Simulation summary

Ti6Fe5Al in #71 by DFT (PBEsol) -> unit cell volume 309.1 Å³, number of atoms in the cell 24
Ir6Ge in #139 by DFT (r2SCAN) -> volume of the conventional unit cell (Z = 2) 212.2 Å³
tin disulfide in #122 by DFT (r2SCAN) -> cell volume 347.3 Å³, number of atoms in the cell 12, volume per atom 28.94 Å³
CsBeBrCl2 in #9 by DFT (PBEsol) -> unit cell volume 623.4 Å³, number of atoms in the cell 20, volume per atom 31.17 Å³